{"formula": "AgHg2InSe4", "sg": "Ama2", "xc": "HSE06", "remark": "doubtful: it includes the strain energy of another functional's geometry", "energy relative to the I-42m ordering [meV per atom]": 9.027}